Formula  Symmetry  Method  Result
Al1 Cu1  No. 6  r2SCAN+SOC  unit-cell volume (Z = 4) 105.9 Å³
fluorite-type PtIn2  -  HSE06 hybrid DFT  unit-cell volume 262.8 Å³; number of atoms in the cell 12
Ag1 Se2 Y1  No. 156  r2SCAN meta-GGA  unit-cell volume (4 atoms) 105.6 Å³
P1 Ta4 Te4  No. 124  GGA-PBEsol  unit-cell volume 520.2 Å³; number of atoms in the cell 18
L12 ZrIr3  No. 221  r2SCAN meta-GGA  unit-cell volume 61.88 Å³; number of formula units Z 1
CaSi2  I41/amd  r2SCAN meta-GGA  unit-cell volume (Z = 4) 245.7 Å³
Mg3NiO4  Pm-3m  r2SCAN+U+rVV10  unit-cell volume 73.60 Å³; number of formula units Z 1; volume per atom 9.200 Å³
KAu3Se2  C2/m  r2SCAN meta-GGA  unit-cell volume (Z = 4) 682.3 Å³; volume per atom 28.43 Å³
Ru1 Ti2 W1  No. 225  r2SCAN+rVV10  unit-cell volume (16 atoms) 240.4 Å³
Ce1 Ga8 K1  No. 65  r2SCAN meta-GGA  unit-cell volume (Z = 2) 411.4 Å³
Ga1 O4 Tl1 Zn1  No. 160  GGA-PBE  unit-cell volume (hexagonal axes, Z = 3) 267.7 Å³; volume per atom 12.75 Å³
Ba1 La2 Pd1 Pt2  No. 63  r2SCAN+rVV10  unit-cell volume (24 atoms) 635.3 Å³
Bi2 F8 Zn1  No. 12  GGA-PBEsol  unit-cell volume 316.4 Å³; number of atoms in the cell 22
N6 Nb5 Ti1  No. 65  PET-OMAD-S (machine-learned potential)  unit-cell volume (Z = 2) 248.2 Å³; volume per atom 10.34 Å³
Ag1 La1 Si1  No. 63  PET-OMAD-S (machine-learned potential)  unit-cell volume (12 atoms) 268.6 Å³
CdHg2SnTe4  I-4  MACE-MPA-0 (machine-learned potential)  unit-cell volume 640.0 Å³; number of formula units Z 2